DFT results

Formula & Space group & System & Theory & Remark & Result \\
\hline
La6BiSb2Se3 & C2/m & - & r2SCAN+rVV10 & - & occupied Se 4p band centre relative to E_F -4.31 eV \\
L12 PdCu3 & Pm-3m & -1.5% uniaxial strain along [110] & r2SCAN+rVV10 & doubtful: the k-mesh, or the interpolation on it, may be too coarse & density of states within about 0.2 eV of the Fermi energy 0.355 states/eV per atom; average Fermi velocity 7.327 10⁵ m/s \\
Tl3CuNb2Se12 & #14 & - & SCAN & - & theoretical smallest direct band-gap energy E_g,dir 1.23 eV \\
Y2ZnSnO6 & #12 & - & r2SCAN & - & hole conductivity effective mass (directional harmonic mean) 0.976 mₑ \\
CsTi(C2O4)2·5H2O & P21/m & - & r2SCAN+U+rVV10 and HSE06 & - & optical dielectric constant 2.60; ionic contribution to the dielectric constant 2.82; optical index n 1.61; linear birefringence 0.265; optical reflectivity at photon energies below E_g 0.055; clamped-ion polarisability 23.3 Å³ per formula unit \\
CrCuTe4 & #10 & in the unit cell of CrAuTe4 & PBEsol & - & lowest zone-center optical phonon frequency (negative if imaginary) 50.53 cm-1 \\
2H-NbS2 & #194 & Br-on-S substitution, 25% Br substitution & PBEsol+DMFT & - & largest persistent d-electron local moment in the paramagnet 0.263 Bohr magnetons; maximum short-time (τ = 0) d-shell moment 1.695 Bohr magnetons \\
Rb2NiP2 & #63 & - & r2SCAN+rVV10 & - & electron band mass 1.10 mₑ \\
BiFe2InO6 & #146 & - & r2SCAN+U & - & single-crystal elastic constant C15 -6.7 GPa \\
MnInCr4S8 & #216 & - & r2SCAN & - & V_zz at the Mn nucleus 0.00 ×10²¹ V/m²; V_zz at the In nucleus 0.00 ×10²¹ V/m²; V_zz at the Cr nucleus -0.87 ×10²¹ V/m²; Cr-site field-gradient asymmetry parameter 0.00; absolute value of the nuclear quadrupole coupling constant of chromium 3.16 MHz; highest Cr NQR frequency 1.58 MHz \\
K2Sb4S7 & C2/c & - & r2SCAN+rVV10 & without LO-TO splitting & ω_max(Γ) 342 cm-1 \\
Y2MgZn3 & P-3m1 & (10-10) surface & r2SCAN & - & surface formation energy 1.21 J/m² \\
La2FeN3 & Immm & - & r2SCAN & - & m_e*[100] 0.25 mₑ; electron effective mass along [001] 0.57 mₑ; electron m* (∥ b) 2.6 mₑ \\
Sr2Pb & #62 & conduction electrons & HSE06 + spin-orbit coupling & - & peak τ-scaled power factor σS²/τ at 600 K under the constraint abs(S) ≥ 100 μV K⁻¹ 27 ×10¹⁰ W/(m K² s) \\
SrCuZnF6 & #5 & - & r2SCAN & - & convex hull distance ΔE_hull 33 meV atom⁻¹; crystal binding energy relative to isolated atoms 4.25 eV per atom; mass density 4.46 g/cc \\
Ca2Pd4AgSn3 & P-4m2 & - & r2SCAN & - & resistivity × MFP, worst axis 24.3 ×10⁻¹⁶ Ω m² \\